{"compound": "orthorhombic V3Tm2Ge4", "space_group": "Pnma, #62", "method": "DFT (r2SCAN)", "remark": "4f moments left out", "total magnetic moment [μB/formula unit]": 1.0}
{"compound": "tetragonal CoFeNb10", "space_group": "I4/mmm, #139", "method": "DFT (PBEsol)", "magnetic moment per formula unit [μB]": 0.34}
{"compound": "Co2Al3", "space_group": "I4/mmm", "method": "hybrid DFT (HSE06)", "remark": "other calculations of this phase find no net moment", "total magnetic moment [μB/formula unit]": 1.23}
{"compound": "rhombohedral Ce3PbNa4S8", "space_group": "R-3m, #166", "method": "DFT (r2SCAN)", "net moment [μB per formula unit]": 0.67}